Computed values

With GAM, we obtain for tetragonal Ru₅TaSi₄ in P4/mmm, #123 (biaxially strained by +1.5% in the (110) plane) an electronic DOS in a window of about ±0.2 eV centered on the Fermi energy of 0.393 states/eV per atom and a mean in-plane stress (negative in compression) of 6.721 GPa.
Calculations on tetragonal spinel Cu₂GeO₄ with Boltzmann equation in r²SCAN+U (remark: without scattering by spins) yield a ratio of maximum to minimum directional lattice thermal conductivity at 300 K from the Boltzmann transport equation with r2SCAN+U of 3.94, a r2SCAN+U BTE phonon thermal conductivity κ_ph in the direction of poorest heat conduction at 300 K of 6.47 W/m-K and an average lattice thermal conductivity at 300 K (r2SCAN+U) of 19.16 W/m-K.
Calculations on TbNiGe in Pnma with DFT (r2SCAN) yield a n(Tb 5d) per atom summed over filled states of 2.2, an E_F-referenced center of mass of the occupied Tb 5d partial DOS of -2.60 eV, a n(Ni 3d) per atom summed over filled states of 8.8, an E_F-referenced center of mass of the occupied Ni 3d partial DOS of -1.80 eV, a n(Ge 4s) per atom summed over filled states of 1.4 and an E_F-referenced center of mass of the occupied Ge 4s partial DOS of -8.89 eV.
Calculations on CoSc2O4 in Fd-3m with r²SCAN+U shifted to the HSE06 gap yield a static refractive index n(0) of 1.97, an optical permittivity ε_opt of 3.90, a refractive index n (λ = 589 nm) of 2.01, an Abbe's number of 35, a direct absorption onset at α = 1 μm⁻¹ of 4.95 eV and a calculated blueshift of the absorption onset from the bandgap of 0.17 eV.
With SOGGA, we obtain for rhombohedral GaIn₃LuN₅ in R3m, #160 a V/N of 14.8 Å3/atom.
Calculations on RuPO4 in Cmcm with DFT (r2SCAN) yield an antiferromagnetic transition temperature of 17 K, a mean-field transition temperature T_MF of 33 K, a Weiss temperature of -14 K, a spin-wave bandwidth of 22 meV, a maximum magnon velocity of 5.9 km/s and a lowest magnon propagation speed of 2.2 km/s.
Calculations on hexagonal GaInMn₄C₂ in P6̄m2, #187 with DFT (r2SCAN) yield an electric field gradient V_zz at In of -13.3 ×10²¹ V/m², a η_Q(In) of 0.00, a size of the In NMR quadrupolar coupling C_Q of 248 MHz, a highest In NQR frequency of 41.4 MHz, an electric field gradient V_zz at Ga of -10.0 ×10²¹ V/m² and a η_Q(Ga) of 0.00.
With r²SCAN+rVV10 with HSE06 band edges, we obtain for Sm on Mg's site in NiAs-type MgTe in P63/mmc (in the growth that favours it most) a formation energy at the VBM for charge state +1 of -1.01 eV and a formation energy at the VBM for charge state 0 of 0.48 eV.